Calculated properties

Q: What does r2SCAN meta-GGA give for AgAsO5Pd (space group C2/c, no. 15)?
A: The nearest neighbours (As–O) is 1.71 Å, the nearest neighbours (Pd–O) is 1.98 Å and the nearest neighbours (Ag–O) is 2.15 Å.

Q: What does r2SCAN meta-GGA give for GaPt2Rh (space group Fmmm, no. 69)?
A: The nearest neighbours (Rh–Ga) is 2.49 Å and the nearest neighbours (Pt–Ga) is 2.53 Å.

Task: estimate the r2SCAN meta-GGA result for CaMg17Y (space group R3m, no. 160).
Answer: nearest neighbours (Mg–Mg) 2.94 Å, nearest neighbours (Y–Mg) 3.50 Å and nearest neighbours (Ca–Mg) 3.60 Å

Q: What does r²SCAN+U give for Fe2Mo3O8 (space group Cmc2_1, no. 36)?
A: The nearest neighbours (Mo–O) is 1.95 Å and the nearest neighbours (Fe–O) is 1.97 Å.

Task: estimate the r2SCAN meta-GGA result for CsGaO8S2 (space group P-3, no. 147).
Answer: nearest neighbours (S–O) 1.45 Å, nearest neighbours (Ga–O) 1.96 Å and nearest neighbours (Cs–O) 3.09 Å

Task: estimate the r2SCAN meta-GGA result for Ce8FeS17 (space group C2/m, no. 12).
Answer: nearest neighbours (Fe–S) 2.35 Å and nearest neighbours (Ce–S) 2.75 Å

Q: What does r2SCAN meta-GGA give for PtRh2Zn8 (space group Immm, no. 71)?
A: The nearest neighbours (Zn–Zn) is 2.51 Å, the nearest neighbours (Rh–Zn) is 2.56 Å and the nearest neighbours (Pt–Zn) is 2.59 Å.

Task: estimate the r2SCAN meta-GGA result for alpha-Hf2O9P2 (space group C2/m, no. 12).
Answer: nearest neighbours (P–O) 1.51 Å and nearest neighbours (Hf–O) 2.00 Å

Q: What does r2SCAN meta-GGA give for H4LiN2O6RbS2 (space group P-1, no. 2)?
A: The nearest neighbours (N–H) is 1.02 Å, the nearest neighbours (S–O) is 1.45 Å, the nearest neighbours (Li–O) is 1.90 Å and the nearest neighbours (Rb–O) is 2.88 Å.

Q: What does r²SCAN+rVV10 give for Na2Pb3UTe6 (space group C2/m)?
A: The nearest neighbours (U–Te) is 3.06 Å, the nearest neighbours (Pb–Te) is 3.16 Å and the nearest neighbours (Na–Te) is 3.20 Å.

Task: estimate the r²SCAN+rVV10 result for NpP2S6 (space group P4_2/m, no. 84).
Answer: nearest neighbours (P–S) 2.01 Å and nearest neighbours (Np–S) 2.74 Å

Q: What does r2SCAN meta-GGA give for CaBi2PdO6 (space group R3)?
A: The nearest neighbours (Pd–O) is 1.97 Å, the nearest neighbours (Ca–O) is 2.22 Å and the nearest neighbours (Bi–O) is 2.32 Å.

Q: What does r2SCAN meta-GGA give for Al4InLa2Pd3 (space group P-4m2, no. 115)?
A: The nearest neighbours (Pd–Al) is 2.49 Å, the nearest neighbours (In–Al) is 2.70 Å and the nearest neighbours (La–Al) is 3.32 Å.

Q: What does r²SCAN+U give for Cl11Nb3RbV (space group Pnma, no. 62)?
A: The nearest neighbours (Nb–Cl) is 2.44 Å, the nearest neighbours (V–Cl) is 2.47 Å and the nearest neighbours (Rb–Cl) is 3.45 Å.

Task: estimate the r2SCAN meta-GGA result for Nb2O15Sr4Ti3 (space group R-3m, no. 166).
Answer: nearest neighbours (Ti–O) 1.95 Å, nearest neighbours (Nb–O) 1.97 Å and nearest neighbours (Sr–O) 2.73 Å

Task: estimate the r2SCAN meta-GGA result for CaGeMg2 (space group P4/nmm, no. 129).
Answer: nearest neighbours (Mg–Ge) 2.75 Å and nearest neighbours (Ca–Ge) 3.18 Å

Task: estimate the r2SCAN meta-GGA result for Mg7Sr3Zn2 (space group R-3m, no. 166).
Answer: nearest neighbours (Mg–Zn) 2.82 Å, nearest neighbours (Mg–Mg) 3.15 Å, nearest neighbours (Sr–Zn) 3.65 Å and nearest neighbours (Sr–Mg) 3.71 Å

Q: What does r2SCAN meta-GGA give for EuY3 (space group Imm2)?
A: The nearest neighbours (Eu–Y) is 3.62 Å and the nearest neighbours (Y–Y) is 3.62 Å.

Q: What does r2SCAN meta-GGA give for Ga2PdYb (space group Cmcm, no. 63)?
A: The nearest neighbours (Ga–Ga) is 2.60 Å, the nearest neighbours (Pd–Ga) is 2.63 Å and the nearest neighbours (Yb–Pd) is 2.88 Å.

Task: estimate the r2SCAN meta-GGA result for Ca2Pd3AuGa4 (space group P-4m2).
Answer: nearest neighbours (Pd–Ga) 2.46 Å, nearest neighbours (Au–Ga) 2.55 Å and nearest neighbours (Ca–Ga) 3.29 Å

Q: What does r2SCAN meta-GGA give for Al5CrFe6 (space group Cmmm, no. 65)?
A: The nearest neighbours (Fe–Al) is 2.50 Å and the nearest neighbours (Cr–Fe) is 2.53 Å.

Task: estimate the r2SCAN meta-GGA result for Al3MnRu4 (space group P4/mmm, no. 123).
Answer: nearest neighbours (Mn–Ru) 2.57 Å and nearest neighbours (Ru–Al) 2.57 Å

Q: What does r2SCAN meta-GGA give for CeSn6Th (space group P4/mmm, no. 123)?
A: The nearest neighbours (Ce–Sn) is 3.34 Å, the nearest neighbours (Sn–Sn) is 3.34 Å and the nearest neighbours (Th–Sn) is 3.35 Å.

Q: What does r²SCAN+U give for F6KMgMo (space group Imma, no. 74)?
A: The nearest neighbours (Mg–F) is 1.89 Å, the nearest neighbours (Mo–F) is 2.06 Å and the nearest neighbours (K–F) is 2.63 Å.